Calculated properties

Formula  Symmetry  System  Method  Remark  Result  measured
ZnSc<sub>2</sub>S<sub>4</sub> thiospinel  -  -  r2SCAN with spin–orbit coupling  The undoped crystal's own electrons and holes change the coefficient by 10 μV/K or more up to 10¹⁸ per cm³ at 900 K, and the second set's often at heavier doping and lower temperature too. Those values hang on the gap, and on giving electrons and holes the same relaxation time. r2SCAN usually makes a gap too narrow. HSE06 gives these bands a gap of 1.53 eV  undoped Seebeck coefficient (600 K) -320 μV/K; undoped Seebeck coefficient (900 K) -194 μV/K  -
hexagonal zinc telluride ZnTe  P6<sub>3</sub>mc, #186  aluminum substitutional on zinc, 2b site (1/3, 2/3, 0.75), under the growth conditions most favorable for the defect  r2SCAN+rVV10 with HSE06 band edges  -  formation energy with Fermi level at valence band top (charge +1) -0.83 eV; formation energy with Fermi level at valence band top (charge 0) 1.46 eV; formation energy with Fermi level at valence band top (charge -1) 3.31 eV  -
NaMn3(HPO4)2(PO4)  C2/c  -  HSE06  -  electronic permittivity 2.77; refractive index 1.66; birefringence 0.041; reflectance below the gap 0.062; electronic polarisability 20.3 Å³ per formula unit  -
LiZnGaSe3  Cm  -  r2SCAN+rVV10  -  bulk modulus 48 GPa  -
tetragonal silver copper aluminum sulfide AgCuAl<sub>2</sub>S<sub>4</sub>  I-42m, #121  negative charge carriers (e⁻)  HSE06 with spin–orbit coupling  -  Seebeck coefficient at 900 K (doping 1e+18 per cm³) -463 μV/K; Seebeck coefficient at 900 K (doping 1e+19 per cm³) -269 μV/K; Seebeck coefficient at 900 K (doping 1e+20 per cm³) -108 μV/K  -
CrAs  I41md  on the lattice of VAs  PBEsol+SOC  -  magnetic moment 0.49 μB/atom  CrAs (zincblende, F-43m): saturation moment per atom = 1.5 μB (film, 300 K, epitaxial on GaAs(001), field in plane, SQUID magnetometry)
orthorhombic Co-Ni compound Co<sub>5</sub>Ni<sub>3</sub>  Cmmm, #65  uniaxially strained by +0.75% along [100]  SCAN+rVV10  doubtful: the run may have ended in a false, metastable or unconverged electronic or spin state  magnetic moment 1.41 μB/atom  -
1:2 ordered perovskite Ca<sub>3</sub>MgNb<sub>2</sub>O<sub>9</sub>  -  -  r²SCAN  -  nearest neighbours (Nb–O) 1.91 Å; nearest neighbours (Mg–O) 2.07 Å; nearest neighbours (Ca–O) 2.33 Å  -